DFT results

Task: estimate the r2SCAN result for LaCeCd2As2O2 (P4mm).
Answer: cohesive energy 4.66 eV/atom and density 6.94 g/cm3

Q: What does HSE06 give for Mg2MoO5 (Cmcm)?
A: The calculated lowest direct bandgap is 3.486 eV.

Task: estimate the r²SCAN+rVV10 result for the triclinic AlKH₄P₄O₁₄(010) surface (P-1) (top layer half a plane of KH₂, then O, from the bulk band edges).
Answer: surface electron affinity (EA) 0.29 eV

Q: What does r²SCAN+rVV10 give for rhombohedral AuRb₈I₄Br₃ (R-3m)?
A: The energy above the convex hull is 20 meV/atom, the cohesive energy is 2.91 eV/atom, the density is 3.82 g/cm3 and the SOC-corrected formation energy is -1.595 eV/atom.